formula, space group, theory, result
WMo15, Pm-3m, EAM (force field), Hill shear modulus 125.5 GPa; isotropic Young's modulus in the Voigt–Reuss–Hill (VRH) scheme 326.0 GPa; second-order elastic constant C11 458.9 GPa; second-order elastic constant C12 175.2 GPa; second-order elastic constant C44 115.7 GPa; polycrystalline Poisson's ratio ν (Hill average) 0.299
K2NiO2, I4/mmm, r2SCAN+U, Neel temperature 6.3 K; MFA critical temperature Tc 19 K; paramagnetic Curie temperature θp -29 K; magnon energy bandwidth 4.9 meV; maximum spin wave speed c_max 2.0 km s⁻¹